Calculated properties

Calculations on Ti4NbAl3 [P4/mmm, No. 123] with r2SCAN yield a quadrupole coupling size (Nb) of 43.7 MHz and a highest NQR line (Nb) of 7.28 MHz.

Calculations on Cmcm Pd3Te2(010) on Fm-3m TaN(100) with r2SCAN+rVV10 yield a work of separation of 1.70 J/m², a shortest distance across of 2.58 Å and a contact potential of 1.72 eV.

Calculations on InMo4Se8 [F-43m, No. 216] with r2SCAN yield a mean electron mass of 11.00 electron masses.

With r2SCAN, we obtain for CaAu2Al4Si [P4/nmm, No. 129] a mean Bader charge (Ca) of 1.42 e, a mean Bader charge (Au) of -3.29 e, a mean Bader charge (Al) of 1.77 e and a mean Bader charge (Si) of -1.92 e.